Simulation summary

RbPdTeO6 (P312) by r2SCAN meta-GGA -> magnetisation 0.078 T, spin polarisation at Fermi level -99 %
La2MgAl2 (Cmmm) by r2SCAN meta-GGA -> magnetisation 0.026 T, spin polarisation at Fermi level -19 %